formula & symmetry & functional & remark & result \\
\hline
monoclinic Ga1 Te2 Tl1 & No. 5 & HSE06 & - & volume of the conventional unit cell 2243 Å³; number of formula units Z 16 \\
hexagonal Cu1 Fe1 Si1 & No. 194 & PBEsol & not the ground state & volume of the conventional unit cell 66.36 Å³; number of atoms in the cell 6 \\
tetragonal Ca1 Co1 Ir1 Si2 & No. 119 & r2SCAN & - & cell volume V (Z = 2) 158.1 Å³; volume per atom 15.81 Å³ \\
Se & P3121 & MACE-MPA-0+D3(BJ) (machine-learned potential) & doubtful: it relaxed to a cell whose proportions differ from the given one's by over 8% & volume of the conventional unit cell (3 atoms) 86.15 Å³ \\
tetragonal Ag1 Cd2 Ga1 Se4 & No. 121 & PBEsol & - & volume of the unit cell 418.8 Å³; number of formula units Z 2 \\
orthorhombic Sn1 Y1 Zr2 & No. 63 & PBEsol & - & unit-cell volume (16 atoms) 394.6 Å³ \\
tetragonal Al1 As4 Ga2 Tl1 & No. 121 & r2SCAN & - & unit cell volume (Z = 2) 391.9 Å³; volume per atom 24.49 Å³ \\
trigonal C2 Mg2 Th1 & No. 164 & r2SCAN & - & cell volume (Z = 1) 78.75 Å³; volume per atom 15.75 Å³ \\
cubic Ba1 Bi1 Na1 & No. 216 & MS2 & - & cell volume V 512.3 Å³; number of atoms in the cell 12 \\
Sn2Ge2Se2STe & Pm & LDA & - & cell volume (8 atoms) 191.0 Å³; volume per atom 23.88 Å³ \\
monoclinic Ca6 Co1 Pd8 Si3 & No. 12 & PBEsol & - & cell volume 626.4 Å³; number of atoms in the cell 36 \\
hexagonal As1 Pd2 & No. 189 & r2SCAN & - & unit-cell volume 140.8 Å³; number of atoms in the cell 9 \\
rhombohedral Ga13 In14 P27 Sb2 & No. 146 & r2SCANh & - & unit-cell volume (hexagonal axes) 3933 Å³; number of atoms in the cell 168 \\
orthorhombic Ba2 Cs1 O5 Ta1 & No. 71 & PBEsol & - & volume of the conventional unit cell 320.2 Å³; number of formula units Z 2 \\
trigonal Hf1 S2 & No. 164 & PBE & - & unit cell volume (Z = 1) 79.20 Å³ \\
orthorhombic Fe1 Li1 O2 & No. 26 & r2SCAN+U & - & volume of the unit cell 87.60 Å³; number of atoms in the cell 8 \\
rhombohedral Al1 N2 Sc1 & No. 160 & PET-MAD-S 1.6 (machine-learned potential) & - & conventional cell volume (hexagonal axes) 148.9 Å³; number of formula units Z 3 \\
trigonal Ge1 In2 S1 Te2 & No. 156 & r2SCAN & - & unit-cell volume 164.2 Å³; number of formula units Z 1 \\
tetragonal Ge1 O4 Si1 & No. 113 & TPSS & - & cell volume V 105.6 Å³; number of atoms in the cell 12 \\
LiUBr2Cl4 & C2 & r2SCAN+rVV10 & - & conventional cell volume (Z = 2) 442.7 Å³ \\
CsNaPb3F8 & Pm-3m & PBE & - & volume of the unit cell (Z = 1) 246.7 Å³; volume per atom 18.98 Å³ \\
monoclinic Ni2 Pd3 & No. 12 & r2SCAN & - & volume of the unit cell 134.5 Å³; number of atoms in the cell 10 \\
cubic Laves phase HfZn$_{2}$ & - & HSE06+D3 & - & unit cell volume 377.8 Å³; number of atoms in the cell 24 \\
monoclinic Ag3 Bi1 Te4 & No. 12 & r2SCAN+rVV10 & - & cell volume V (16 atoms) 434.9 Å³ \\
tetragonal Al4 As5 Ga1 & No. 82 & PET-OMat-S (machine-learned potential) & - & volume of the unit cell 472.0 Å³; number of formula units Z 2 \\
tetragonal C1 Ti1 V2 & No. 129 & PBEsol & - & unit cell volume 94.24 Å³; number of atoms in the cell 8 \\
hexagonal Cd2 Mn1 S3 & No. 186 & MACE-MPA-0 (machine-learned potential) & not the ground state & unit cell volume (Z = 2) 299.9 Å³; volume per atom 24.99 Å³ \\
NiMn & Amm2 & rev-vdW-DF2 & - & cell volume (4 atoms) 43.86 Å³ \\
stannite CuZn2GaSe4 & I-42m & HSE06 & - & unit cell volume (16 atoms) 362.6 Å³ \\
In3AlP4 & Cm & BLYP+D3 & - & unit cell volume 409.5 Å³; number of formula units Z 2; volume per atom 25.59 Å³ \\
orthorhombic Ag1 Cu4 Li5 & No. 65 & PBEsol & - & volume of the conventional unit cell 268.4 Å³; number of formula units Z 2 \\
orthorhombic AgGaSe$_{2}$ & - & r2SCAN & - & unit cell volume 399.2 Å³; number of atoms in the cell 16 \\